r2SCAN+rVV10 run on YPtNi (No. 74) (remark: doubtful: the average over energy may be far from the value at the Fermi level itself, and can even change the other way) finished: density of states within about 0.2 eV of the Fermi level = 0.494 states/eV per atom
DFT (r2SCAN) run on Ag₂Zn(CO₃)₂ (No. 148), at T = 300 K finished: cubic forces at classical thermal displacements percent of harmonic = 14, four phonon percent of heat carrying phonons scattering = 30, tunnelling percent of conductivity = 32
r2SCAN+rVV10 run on Pm-3m LaSn3(110) on Fm-3m LiF(100) (remark: this method failed a lab check: work of separation) finished: work of separation = 0.353 J/m²
DFT (r2SCAN) run on Np₃S₅ (No. 62) finished: formation energy = -2.10 eV/atom
r2SCAN with HSE06 band edges run on LaSiP₃ (No. 14), Ge_P, 4e site at (0.16, 0.06, 0.46), most favorable growth conditions for the defect finished: formation energy with Fermi level in mid gap = 0.70 eV
r2SCAN+rVV10 run on TlF (No. 129) finished: bulk over shear modulus = 2.02, longitudinal sound speed = 2.12 km/s, transverse sound speed = 1.16 km/s, mean sound speed = 1.29 km/s, Debye temperature = 141 K, minimum lattice thermal conductivity = 0.33 W/(m K)
DFT (r2SCAN) run on Sr₃Rh₂O₆ (No. 167), at T = 600 K finished: lattice thermal conductivity (a) = 2.1 W/(m K), lattice thermal conductivity (b) = 2.1 W/(m K), lattice thermal conductivity (c) = 3.8 W/(m K)
DFT (PBEsol) run on HgSnZn2Te4 (C2/m) finished: volume = 25.6 Å³/atom
DFT (PBEsol) run on double perovskite NaLa₂TaO₆, -0.8% biaxial strain parallel to (010) finished: energy relative to the unstrained cell = 0.900 meV/atom, mean in-plane stress, positive in tension = -1.329 GPa
r2SCAN+SOC run on ordered In₀.₂₅Ga₀.₇₅Se (No. 186) finished: valence spin splitting = 0.00 meV, conduction spin splitting = 0.00 meV, conduction spin splitting coefficient α = 0.10 eV Å
DFT (r2SCAN) run on Sc₂TiNi₂ (No. 127) finished: states at the Fermi level = 0.99 per eV per atom
DFT (r2SCAN) run on CaYAg₂Ga₄ (No. 38), -3% strain applied along the [100] axis finished: computed band gap = 0.00 eV